Simulation summary

Task: estimate the r²SCAN+DMFT at 600 K with a fixed double counting result for Fe5Ge6Te6 (space group P-3m1) (double counting: fixed, bands: r2scan, kelvin: 600).
Answer: resistivity's change with a tenth of the assumed scattering rate 36 % and paramagnet's electronic thermal conductivity at 600 K by DMFT 4.5 W/(m K)

Task: estimate the r²SCAN+DMFT at 600 K result for pyrochlore Ir2La2O7 (double counting: following, bands: r2scan, kelvin: 600).
Answer: resistivity's change with a tenth of the assumed scattering rate 50 %